DFT results

CdAu2SiTe4 in I-42m | r2SCAN+rVV10 | ρ: 7.14 g/cm³ | energy relative to competing phases: 87 meV/atom | cohesion energy: 3.08 eV/atom | total density of states (TDOS) at E_F: 0.00 per eV per atom
A15 V3Pt in Pm-3n | r²SCAN | ρ: 10.48 g/cm³ | energy relative to competing phases: -22 meV/atom | cohesion energy: 5.42 eV/atom | total density of states (TDOS) at E_F: 1.03 per eV per atom